Calculated properties

Sc6Zr2HC6O (Fm-3m), spin-orbit: if heavy | r2SCAN | r2SCAN logarithmically averaged phonon energy ħω_log, with the spin-orbit coupling correction if any: 46.0 meV | product λ⟨ω²⟩ of EPC constant and mean square phonon frequency in r2SCAN, with any SOC correction: 601 meV²
NbGaAl4 (P6322, no. 182), spin-orbit: if heavy | r2SCAN | r2SCAN logarithmically averaged phonon energy ħω_log, with the spin-orbit coupling correction if any: 14.7 meV | r2SCAN London penetration depth λ_L in the clean limit, including any SOC correction: 93 nm | r2SCAN superconducting coherence length in the clean limit, including any spin-orbit correction: 8 nm | relative spread of the superconducting gap over the Fermi surface (r2SCAN, with any SOC correction): 34 % | product λ⟨ω²⟩ of EPC constant and mean square phonon frequency in r2SCAN, with any SOC correction: 573 meV² | pair-breaking current density in the absence of defects: 147 MA/cm²
Sc2ZrN3 (P-3m1, no. 164), spin-orbit: if heavy | r2SCAN | r2SCAN logarithmically averaged phonon energy ħω_log, with the spin-orbit coupling correction if any: 40.9 meV | r2SCAN London penetration depth λ_L in the clean limit, including any SOC correction: 47 nm | ξ_0 (clean limit): 1407 nm | product λ⟨ω²⟩ of EPC constant and mean square phonon frequency in r2SCAN, with any SOC correction: 856 meV²